DFT results

Calculations on Ba₂Ta₂O₇ (barium tantalum oxide) in Imma, No. 74 with HSE06 yield a unit cell volume of 649.1 Å³ and a number of formula units Z of 4.
With SevenNet-0 (machine-learned potential), we obtain for intermetallic Mn₃Ir in Pm3̄n, No. 223 (remark: not the ground state) a volume of the conventional unit cell of 106.0 Å³, a number of formula units Z of 2 and a volume per atom of 13.25 Å³.
With r2SCAN, we obtain for BaCu2S3 in Immm a unit cell volume (12 atoms) of 242.8 Å³ and a volume per atom of 20.23 Å³.
Calculations on Sc₅C₃N in P6₃mc, No. 186 with PET-OMat-S (machine-learned potential) yield a conventional cell volume of 281.9 Å³ and a number of atoms in the cell of 18.
With rev-vdW-DF2, we obtain for B₄CF₈ in I4̄, No. 82 a cell volume (26 atoms) of 353.9 Å³.
With HSE06, we obtain for Al₂WO₅ (aluminum tungsten oxide) in P2₁/c, No. 14 a unit cell volume of 602.9 Å³, a number of formula units Z of 8 and a volume per atom of 9.420 Å³.
With LDA, we obtain for PtCaBN in P4/nmm, No. 129 a unit-cell volume (Z = 2) of 103.9 Å³ and a volume per atom of 12.99 Å³.
Calculations on Bi₃SbSe₆ in P2₁/m, No. 11 with r²SCAN+rVV10 yield a unit-cell volume (Z = 2) of 564.2 Å³.
Calculations on intermetallic Ni₂In₂Bi in P3̄m1, No. 164 with r2SCAN yield a unit cell volume (Z = 2) of 206.0 Å³.
With r2SCAN, we obtain for intermetallic GdPd₆Ag in P4/mmm, No. 123 a unit cell volume of 131.8 Å³ and a number of atoms in the cell of 8.
Calculations on intermetallic Lu₂Pt₂Al in Immm, No. 71 with HSE06 yield a volume of the unit cell of 199.8 Å³ and a number of atoms in the cell of 10.
Calculations on intermetallic ZnAg₆Al in P6̄m2, No. 187 with MACE-MPA-0 (machine-learned potential) yield a volume of the conventional unit cell of 136.9 Å³ and a number of formula units Z of 1.
Calculations on ZnSiAs₂ in R3m, No. 160 with PET-OMat-S (machine-learned potential) yield a unit-cell volume (hexagonal axes) of 271.3 Å³, a number of atoms in the cell of 12 and a volume per atom of 22.61 Å³.
Calculations on WMo2Rh6Zn in Amm2 with r2SCAN yield a volume of the conventional unit cell of 283.6 Å³ and a number of formula units Z of 2.
Calculations on beta-V₂Zn₂O₇ with r2SCAN yield a unit cell volume of 266.4 Å³ and a number of atoms in the cell of 22.
With PBE+D3(BJ)-ATM, we obtain for P₂O₃ in P3̄m1, No. 164 a cell volume of 82.96 Å³, a number of formula units Z of 1 and a volume per atom of 16.59 Å³.
With HSE06, we obtain for Pb₅S₄Te in C2/m, No. 12 a volume of the conventional unit cell of 561.9 Å³ and a number of formula units Z of 2.
With PBEsol, we obtain for W₂NbCN₂ in Cm, No. 8 a conventional cell volume of 123.7 Å³, a number of atoms in the cell of 12 and a volume per atom of 10.31 Å³.
With r2SCAN, we obtain for Nb₃V₂Ge (niobium vanadium germanide) in P1, No. 1 a conventional cell volume of 478.5 Å³ and a number of formula units Z of 5.
Calculations on Hg₆S₄SeTe in P3m1, No. 156 with Stillinger-Weber (force field) yield a unit cell volume of 321.8 Å³, a number of atoms in the cell of 12 and a volume per atom of 26.81 Å³.
Calculations on LaCuO₂ (lanthanum copper oxide) in C2/m, No. 12 with MACE-MPA-0 (machine-learned potential) yield a unit-cell volume of 147.4 Å³ and a number of atoms in the cell of 8.
With PBEsol, we obtain for CoIr₃Ni₂Si₃ (cobalt iridium nickel silicide) in I4̄m2, No. 119 a unit cell volume (18 atoms) of 248.0 Å³ and a volume per atom of 13.78 Å³.
Calculations on Y₂AlSi₂ (yttrium aluminum silicide) in Immm, No. 71 with PET-OMAD-S (machine-learned potential) yield a unit cell volume of 198.3 Å³, a number of atoms in the cell of 10 and a volume per atom of 19.83 Å³.
Calculations on ZnMg₃S₃Te in Pm, No. 6 with PBEsol+D3(BJ) yield a volume of the unit cell of 190.0 Å³ and a number of formula units Z of 1.
Calculations on LiCa2AgCl6 in R3 with r2SCAN yield a conventional cell volume (hexagonal axes, Z = 3) of 737.0 Å³ and a volume per atom of 24.57 Å³.
With r²SCAN+U, we obtain for NiTc₂O₈ (nickel technetium oxide) in P3̄, No. 147 a unit cell volume (Z = 1) of 172.2 Å³.
Calculations on Ta₂O₅ (tantalum oxide) in Cmmm, No. 65 with PBEsol yield a unit cell volume of 193.7 Å³ and a number of formula units Z of 2.
Calculations on KN₃ (potassium nitride) in R3̄m, No. 166 with PBE yield a cell volume V (hexagonal axes) of 256.4 Å³ and a number of formula units Z of 3.
With PBE, we obtain for TiMo2SnS8 in C2/m a unit cell volume (Z = 2) of 499.8 Å³.
Calculations on Sr₂CaHf₂O₇ (strontium calcium hafnium oxide) in I4mm, No. 107 with SevenNet-0 (machine-learned potential) yield a unit cell volume of 351.8 Å³ and a number of atoms in the cell of 24.
Calculations on hcp Y in P6₃/mmc, No. 194 with PBE yield a volume of the unit cell of 65.48 Å³, a number of atoms in the cell of 2 and a volume per atom of 32.74 Å³.
With r2SCAN, we obtain for Zr3Ga2 in P4/mbm a unit cell volume of 200.0 Å³ and a number of atoms in the cell of 10.